ZrMn2Zn3 (P4/mmm, no. 123); DFT (PBEsol) (remark: not the ground state); D(E) averaged from about 0.2 eV below to about 0.2 eV above E_F: 0.571 states/eV per atom; spin polarization near the Fermi level: 10.55 %; maximum local spin moment: 2.933 μ_B